DFT results

Within DFT (LDA), L12 Pd₃Ti is found to have a density of states within about 0.4 eV of the Fermi energy of 0.843 states/eV per atom.
gamma-BiB₃O₆ (300 K) was studied in DFT-r2SCAN, where its median mean free path of heat-carrying phonons equals 10 nm, its median phonon group velocity (heat-carrying modes) equals 2.4 km/s and its τ_median of heat-conducting phonons equals 8.8 ps.
Within r2SCAN+rVV10, K2AgBi (Cmcm) is found to have a NLO coefficient d_powder of 0.00 pm/V and a maximum second-order NLO coefficient d for co-polarized fundamental and SH waves of 0.00 pm/V.
Ga₈Cu₃Pd (Pm-3m, cubic) was studied in DFT-r2SCAN, where its C11 equals 122 GPa, its C12 equals 83.2 GPa and its C44 equals 44.5 GPa.
Within r2SCAN+rVV10, OsP₂(101) (Pnnm) deposited on Ba₂PdF₆(100) (Cmce) is found to have a work of separation of 0.867 J/m2, a minimum interfacial distance of 2.16 Å and a potential step due to the interface dipole of 0.465 eV.
BiN₂F₅ (Immm, orthorhombic) (using the SbN₂F₅ cell parameters) was studied in r2SCAN+D3(BJ), where its calculated Eg equals 3.28 eV.
Within r2SCAN+rVV10, MgS(100) (Fm-3m) deposited on GaSb(110) (F-43m) is found to have a work of separation of 0.25 J/m2, a minimum interfacial distance of 3.27 Å and a potential step due to the interface dipole of 0.10 eV.
Within SevenNet-0 (machine-learned potential), SnAuPd₄ (C2/m, monoclinic) (+0.75% uniaxial strain parallel to [001]) is found to have a lowest zone-center optical phonon frequency (negative if imaginary) of 65.47 cm⁻¹.